## Bi₃ScTi₃O₁₂ (No. 7)
r²SCAN results
compression modulus: 103 GPa

## Ba₂IrZnO₆ (No. 225)
MACE-MPA-0 (machine-learned potential) results
compression modulus: 114 GPa

## ordered In₀.₂Sc₀.₂Ga₀.₂Al₀.₄N (No. 8)
PET-OMAD-S (machine-learned potential) results
compression modulus: 166 GPa

## LaSc(AsO₄)₂ (No. 164)
r²SCAN results
compression modulus: 107 GPa

## Y5CuPb3 (P63/mcm)
r2SCAN+rVV10 results
compression modulus: 67 GPa

## Ti₅Sn₃S (No. 193)
r²SCAN results
compression modulus: 121 GPa

## Ti₂NbO₆ (No. 162)
r2SCAN+U results
compression modulus: 240 GPa

## MgCuIn₄ (No. 140)
r²SCAN results
compression modulus: 55 GPa

## LiSr₃TaO₆ (No. 167)
r²SCAN results
compression modulus: 102 GPa

## SrCaAuAs (F-43m)
r²SCAN results
compression modulus: 51 GPa

## BaMgPt₂Ga (No. 119)
r²SCAN results
compression modulus: 81 GPa

## AgZn₂GaSe₄ (No. 121)
r²SCAN results
compression modulus: 62 GPa

## LaMgPdGe₂ (No. 119)
r²SCAN results
compression modulus: 90 GPa

## Y₂InN (No. 63)
PBEsol results
compression modulus: 92 GPa

## FeNiCu₂ (No. 99)
PET-OMat-S (machine-learned potential) results
compression modulus: 151 GPa

## Y₆HfTcSi₈O₂₈ (No. 1)
r²SCAN results
compression modulus: 114 GPa

## Zr2NiRh (P21/m)
r²SCAN results
compression modulus: 156 GPa

## Na₂FeIrO₆ (No. 14)
r2SCAN+U results
compression modulus: 100 GPa

## LaY₂Co₆ (No. 191)
r²SCAN results
compression modulus: 98 GPa

## TiTaCo₅Pt (No. 25)
PET-OMat-S (machine-learned potential) results
compression modulus: 198 GPa

## Sc₂BiAs (No. 194)
r²SCAN results
compression modulus: 77 GPa

## KLiZnTe2 (I-4m2)
PET-OMat-S (machine-learned potential) results
compression modulus: 20 GPa

## Ba2SbSnAs (P21/m)
SevenNet-0 (machine-learned potential) results
compression modulus: 23 GPa

## BaPt(AsO₄)₂ (No. 147)
r²SCAN results
compression modulus: 57 GPa